| formula | space group | method | result |
|---|---|---|---|
| Ir2 Sn1 Ti1 | #139 | DFT-r2SCAN | cell volume 125.8 Å³; number of formula units Z 2; volume per atom 15.72 Å³ |
| Al1 Cu2 S4 Tl1 | #121 | PBE0 | unit cell volume (Z = 2) 325.5 Å³; volume per atom 20.34 Å³ |
| Re3P2S3 | P-62m | DFT-PBEsol | cell volume V 117.4 Å³; number of atoms in the cell 8 |
| Al1 S6 W1 Y1 | #149 | DFT-PBEsol | unit cell volume (Z = 1) 187.4 Å³ |